DFT results

We ran a learned potential on non-crystalline Al$_{2}$O$_{3}$-SiO$_{2}$-Ta$_{2}$O$_{5}$ (molar ratio 41.9:38.7:19.4) and found that its mass density is 3.972 g cm⁻³, its number of atoms per unit volume is 72.795 atoms/nm³ and its coordination number averaged over all cations is 4.503.

When hexagonal BaZrSe3 (P63/mmc) is calculated with r²SCAN+rVV10 (remark: elastically unstable), the ρ is 5.45 g cm⁻³.

We ran DFT-r2SCAN on Ta3NbB4 (Pm-3m) and found that its ρ is 11.66 g cm⁻³, its average nearest-neighbor distance ⟨d$_{NN}$⟩ is 2.295 Å, its unit-cell edge length a is 4.589 Å, its average distance from Ta to its 6 nearest neighbors is 2.295 Å and its average distance from Nb to its 6 nearest neighbors is 2.295 Å.

When Zr$_{2}$HfN$_{4}$ (Cmcm, no. 63) is calculated with r²SCAN+rVV10, the ρ is 8.19 g cm⁻³, the E$_{hull}$ (compound itself excluded from the hull) is 58 meV/atom and the cohesion energy is 7.25 eV atom⁻¹.

We ran DFT-r2SCAN on TiTa4AlGe2 (I4/mcm) and found that its ρ is 11.86 g cm⁻³, its cohesion energy is 6.44 eV atom⁻¹ and its DOS at the Fermi level is 0.422 per eV per atom.

When HfPtAg$_{2}$O$_{5}$ (P-1, no. 2) is calculated with DFT-r2SCAN, the ρ is 9.60 g cm⁻³ and the cohesion energy is 5.02 eV atom⁻¹.

When non-crystalline S$_{71}$Ga$_{15}$Sb$_{9}$Ge$_{5}$ is calculated with a learned potential, the mass density is 3.035 g cm⁻³ and the number of atoms per unit volume is 38.225 atoms/nm³.

When CaSrBa$_{2}$Se$_{4}$ (P2/m, no. 10) is calculated with DFT-r2SCAN, the ρ is 4.591 g cm⁻³, the average nearest-neighbor distance ⟨d$_{NN}$⟩ is 3.136 Å, the unit-cell edge length a is 7.805 Å, the length of lattice vector b is 4.508 Å, the unit cell dimension c is 7.829 Å and the cell angle beta (conventional cell) is 109.4 °.

When PtIrBr7 (C2221) is calculated with r²SCAN+rVV10, the ρ is 6.66 g cm⁻³, the E$_{hull}$ (compound itself excluded from the hull) is 24 meV/atom and the cohesion energy is 3.00 eV atom⁻¹.

When ReCoCu2AuGe (P21/m) is calculated with DFT-r2SCAN, the ρ is 12.93 g cm⁻³, the E$_{hull}$ (compound itself excluded from the hull) is 156 meV/atom, the cohesion energy is 4.46 eV atom⁻¹ and the DOS at the Fermi level is 0.41 per eV per atom.

We ran DFT-r2SCAN on Ga$_{3}$Pt$_{4}$Ge$_{4}$ (R-3m, no. 166) and found that its ρ is 11.14 g cm⁻³, its cohesion energy is 4.67 eV atom⁻¹ and its DOS at the Fermi level is 0.233 per eV per atom.

When Hg$_{5}$AgPd$_{6}$ (P2/m, no. 10) is calculated with r²SCAN+rVV10, the ρ is 14.31 g cm⁻³, the E$_{hull}$ (compound itself excluded from the hull) is -5 meV/atom, the cohesion energy is 3.05 eV atom⁻¹ and the DOS at the Fermi level is 0.23 per eV per atom.